LuI₃ (space group P6₃/mmc) was studied in HSE06+D3, where its unit cell volume (8 atoms) equals 349.7 Å³.

Within rigid-ion Morse (force field), Ba₂SnTiO₆ (space group Pmm2) (remark: doubtful) is found to have a unit cell volume of 134.4 Å³ and a number of formula units Z of 1.

Within DFT-r2SCAN, YAlO3 (space group R-3c) is found to have a unit cell volume (hexagonal axes) of 302.8 Å³, a number of formula units Z of 6 and a volume per atom of 10.09 Å³.

Within DFT-r2SCAN, Y2Ti3O9 (space group Pmc21) is found to have a unit cell volume of 654.1 Å³ and a number of formula units Z of 4.

Within r2SCAN+rVV10, Na₂Pd₃O₄ (space group Immm) is found to have a unit cell volume of 216.2 Å³ and a number of formula units Z of 2.

Within DFT-PBEsol, MnPdNi₁₀ (space group C2/m) is found to have a unit cell volume (24 atoms) of 262.3 Å³ and a volume per atom of 10.93 Å³.

Sc₂CSe (space group R-3m) was studied in DFT-r2SCAN, where its unit cell volume (hexagonal axes, Z = 3) equals 196.0 Å³.

Within HSE03, Ta₂MoAlN₂ (space group P4/nmm) is found to have a unit cell volume of 145.5 Å³ and a number of formula units Z of 2.

CuGeAsS (space group Pca2₁) was studied in DFT-r2SCAN, where its unit cell volume equals 321.1 Å³, its number of formula units Z equals 4 and its volume per atom equals 20.07 Å³.

Within DFT-PBEsol, BaSr₂CaS₄ (space group Cmmm) is found to have a unit cell volume of 427.7 Å³ and a number of formula units Z of 2.

Within PET-OMat-S (machine-learned potential), Zr₃TiO (space group Pm-3m) is found to have a unit cell volume (Z = 1) of 90.27 Å³.

Hf₅CSb₃ (space group P6₃/mcm) was studied in DFT-r2SCAN, where its unit cell volume (18 atoms) equals 346.5 Å³.